Computed values

* Fe2Zn (space group I4/mmm): r²SCAN+rVV10 magnetic moment 5.11 μB per formula unit
* Mn2Au (space group Cmcm): r2SCAN magnetic moment 0.00 μB per formula unit
* Zn3Te2Se (space group I-4m2): HSE06 magnetic moment 0.00 μB per formula unit
* Bi5In2O12 (space group C2/m): r2SCAN magnetic moment 0.00 μB per formula unit
* MoCr4 (space group I4/m): r2SCAN magnetic moment 0.00 μB per formula unit
* EuPd2Si2 (space group P4/nmm): PBEsol+U (remark: another spin order may be lower) magnetic moment 7.07 μB per formula unit
* CsNp2O7 (space group P21): r2SCAN (remark: the magnetic order is undecided) magnetic moment 0.00 μB per formula unit
* CoPtPdAg (space group Pmmm): PBE (remark: another spin order may be lower) magnetic moment 2.71 μB per formula unit
* CaAg2S2 (space group I41/amd): r²SCAN+rVV10 magnetic moment 0.00 μB per formula unit
* LiRhBeGe (space group F-43m): r2SCAN magnetic moment 0.00 μB per formula unit
* Sr2FeRuO6 (space group I4/mmm): r²SCAN+U magnetic moment 0.00 μB per formula unit
* Y3Mn4Ge4 (space group Immm): r2SCAN (remark: other calculations of this phase find no net moment) magnetic moment 15.35 μB per formula unit
* K4Ni7Ge2 (space group R-3m): PBE (remark: another spin order may be lower) magnetic moment 1.94 μB per formula unit
* CuC3N7H4 (space group P-1): r²SCAN+rVV10 magnetic moment 0.00 μB per formula unit
* FeRuF6 (space group P321): r²SCAN+rVV10 magnetic moment 0.00 μB per formula unit
* Ba6Si (space group R-3): r2SCAN (remark: the magnetic order is undecided) magnetic moment 1.72 μB per formula unit
* KBaP3O9 (space group P-1): r²SCAN+rVV10 magnetic moment 0.00 μB per formula unit
* Sc2Be3C3 (space group P63/mmc): r²SCAN+rVV10 magnetic moment 0.00 μB per formula unit
* Chevrel-phase NdMo6Se8: PBEsol (remark: 4f moments left out) magnetic moment 0.00 μB per formula unit
* Ti2O3 (space group Pbcn): r²SCAN+U magnetic moment 0.00 μB per formula unit
* hexagonal perovskite rubidium nickel chloride: r2SCAN (remark: other calculations of this phase find no net moment) magnetic moment 2.0 μB per formula unit
* KFeO3 (space group P4mm): r2SCAN magnetic moment 3.16 μB per formula unit
* Li4CuAgSb2 (space group P-4m2): r²SCAN+rVV10 magnetic moment 0.00 μB per formula unit
* Cu3Sc2InO6 (space group P63/mcm): r²SCAN+U magnetic moment 0.00 μB per formula unit
* Rb2Ba2BiI3 (space group R-3m): r²SCAN+rVV10 magnetic moment 0.00 μB per formula unit
* CsRbAl6O4N4 (space group C222): r²SCAN+rVV10 magnetic moment 0.00 μB per formula unit
* Ag2TeCl6 (space group P-31m): r²SCAN+rVV10 magnetic moment 0.00 μB per formula unit
* CaCoOS (space group P63mc): r2SCAN magnetic moment 0.00 μB per formula unit
* Ru2VGa (space group P4/mmm): r2SCAN magnetic moment 0.00 μB per formula unit
* UOICl (space group R3m): r²SCAN+rVV10 magnetic moment 2.0 μB per formula unit
* Cs2CdICl3 (space group P21/m): r²SCAN+rVV10 magnetic moment 0.00 μB per formula unit
* AgSn2SbTe2Se2 (space group Cmmm): r²SCAN+rVV10 magnetic moment 0.00 μB per formula unit